crystal; symmetry; system; method; remark; result
BaAgAl2; Cmcm; -; r2SCAN; -; "wavelength at the reflectance minimum 540 nm; R at the reflectance dip 46 %"
Sr2Mn2O5; Cmmm; -; r2SCAN+U; -; "mean atoms-in-molecules (AIM) charge on Sr 1.60 e; mean atoms-in-molecules (AIM) charge on Mn 1.72 e; mean atoms-in-molecules (AIM) charge on O -1.33 e"
LaFeF6; Fm-3m; -; r2SCAN+U and HSE06; has imaginary modes; maximum polar LO phonon wavenumber 599 cm⁻¹
yttrium fluoride; P-3c1; F vacancy, on the 12g position, fractional coordinates 0.07, 0.37, 0.92; r2SCAN with HSE06 band edges; further charges may be stable; "E_ZPL (hole capture, initial charge 0) 7.80 eV; Franck-Condon shift dFC for capture of a hole by a center of charge 0 2.22 eV; mean energy of the phonons coupled to hole capture by a centre of charge 0 38 meV; lower limit on the Huang–Rhys factor for hole capture by a center of charge 0 59.1; classical energy barrier for hole capture by multiphonon emission at charge 0 3.51 eV; photoluminescence peak energy for radiative recombination of a valence-band hole with the defect in charge state 0 5.58 eV"
K2NaAlP2; Ibam; neutral P vacancy, P-rich conditions; r2SCAN+rVV10; -; "unrelaxed formation energy E_f 4.13 eV; change in net magnetic moment 1 Bohr magnetons"
Ca3In2P4; Pnnm; -; HSE06+SOC; -; Seebeck coefficient at zero doping and 900 K with 1/τ(E) ∝ DOS(E) 210 μV K⁻¹
AuO; I4_1/a; -; r2SCAN; -; "average atomic basin volume of gold from Bader analysis 18.5 Å^3; average atomic basin volume of oxygen from Bader analysis 10.0 Å^3"
La6Ge2Te3S; C2/m; -; r2SCAN+rVV10; -; B0 63 GPa
K4Na2TeO6; P2_1/c; -; HSE06; -; calculated energy gap 4.25 eV
CaGa2SnO6; R-3; -; r2SCAN; -; "energy above the ground-state hull 53 meV/atom; cohesive energy 5.06 eV atom⁻¹; D_calc 5.06 g/cc; E_form (SOC) -2.250 eV atom⁻¹"
kyanite-type Al2GeO5; -; -; r2SCAN; -; "vibrational free energy at 50 K 89 meV/atom; vibrational free energy at 100 K 89 meV/atom; vibrational free energy at 200 K 84 meV/atom; vibrational free energy at 298 K 75 meV/atom; vibrational free energy at 600 K 14 meV/atom; vibrational free energy at 1000 K -119 meV/atom"
sodium metathioborate; R-3c; -; r2SCAN; -; enthalpy of formation -0.91 eV atom⁻¹
La3Pd3O11; Pn-3; (100) face; RPBE; -; energy of chlorine adsorption with the revised Perdew–Burke–Ernzerhof (RPBE) functional -0.23 eV
YAu2ZnAl; I-4m2; -; r2SCAN; -; "elastic constant C11 107 GPa; elastic constant C12 106 GPa; elastic constant C13 98.9 GPa; elastic constant C33 162 GPa; elastic constant C44 42.8 GPa; elastic constant C66 43.3 GPa"
Sr3Sc2O6; I4/mmm; O vacancy, site 8g at 0 0.5 0.08; r2SCAN with HSE06 band edges; further charges may be stable; "number of unpaired electrons in the +2 charge state 0.00; number of unpaired electrons in the +1 charge state 1; number of unpaired electrons in the 0 charge state 0.00"
Cs3Pb2I2Cl5; I4/mmm; -; r2SCAN+rVV10 shifted to the HSE06 gap; -; "ordinary refractive index at 589 nm 1.99; c-axis refractive index at 589 nm 2.09"
WMoTeSe3; P3m1; -; HSE06; -; calculated energy gap 0.89 eV
Ag3MoBr2Cl6; C2/m; -; r2SCAN+U+rVV10; -; "electric field gradient Vzz at Mo -0.87 ×10²¹ V/m²; quadrupole asymmetry parameter for molybdenum 0.94; Mo quadrupolar coupling magnitude 0.463 MHz; highest-frequency Mo NQR line 0.124 MHz; electric field gradient Vzz at Br -34.2 ×10²¹ V/m²; quadrupole asymmetry parameter for bromine 0.35"
VPt2Se6; P-3m1; -; TM; -; "density of states N(E) averaged over approximately EF ± 0.2 eV 0.366 states/eV per atom; degree of spin polarisation around EF 68.77 %; max. atomic spin moment ms 1.494 Bohr magnetons"
Ag2ScAlO4; P-3m1; at 600 K; r2SCAN; -; "median mean free path of heat-carrying phonons 12 nm; median vg of heat-carrying phonons 4.4 km s⁻¹; median lifetime of heat-carrying phonons 2.9 ps"
MgCd4S5; I-4; Li on Cd's site, in the growth that favours it most; r2SCAN+rVV10 with HSE06 band edges; -; defect formation energy with EF halfway between the VBM and CBM 0.45 eV
AuLi2PSe4; I-42m; -; PBEsol+D4; -; cell volume per atom 21.8 Å³ per atom
rhombohedral perovskite BiAlO3; -; neutral Al vacancy, Al-rich conditions; r2SCAN; -; formation enthalpy 10.93 eV
niobium trisulfide-I; P-1; -; r2SCAN+rVV10; -; B0 47 GPa
RbScO2; R-3m; -; optB88-vdW; -; me* 0.64 m_e
CaPd3F9; Cc; -; r2SCAN; -; B0 42 GPa
cobalt distannide; Cmce; -; r2SCAN; -; "elastic constant C11 176 GPa; elastic constant C12 34.8 GPa; elastic constant C22 172 GPa; elastic constant C33 159 GPa"
Sr3In5; Cmcm; -; r2SCAN+SOC; The undoped crystal's own electrons and holes change the coefficient by 10 μV/K or more up to 10²¹ per cm³ at 300 K, up to 10²¹ at 600 K and up to 10²¹ at 900 K, and the second set's often at heavier doping and lower temperature too. Those values hang on the overlap, and on giving electrons and holes the same relaxation time. r2SCAN can close a real gap. HSE06 gives these bands no gap; "relaxation-time-normalized electrical conductivity of the undoped crystal parallel to the a axis at 300 K 230 ×10¹⁸ per Ω m s; relaxation-time-normalized electrical conductivity of the undoped crystal parallel to the a axis at 600 K 220 ×10¹⁸ per Ω m s; relaxation-time-normalized electrical conductivity of the undoped crystal parallel to the a axis at 900 K 220 ×10¹⁸ per Ω m s; intrinsic electrical conductivity in the b direction divided by the relaxation time at 300 K 65 ×10¹⁸ per Ω m s; intrinsic electrical conductivity in the b direction divided by the relaxation time at 600 K 66 ×10¹⁸ per Ω m s; intrinsic electrical conductivity in the b direction divided by the relaxation time at 900 K 66 ×10¹⁸ per Ω m s"
Fe7Pd2; P-3m1; fixed Fe7Co2 cell; SOGGA11; -; magnetic moment per atom 2.14 Bohr magnetons per atom
Yb3TlN; Pm-3m; -; r2SCAN; -; "perceptual lightness L* 65; CIE a* 2; colour coordinate b* -5; CIELAB chroma 5"
La2RhPd2; Amm2; -; r2SCAN; -; "electric field gradient Vzz at Rh -11.2 ×10²¹ V/m²; quadrupole asymmetry parameter for rhodium 0.58"
Rh2PdSn2; P4/mbm; -; r2SCAN; -; N(EF) with SOC 0.39 per eV per atom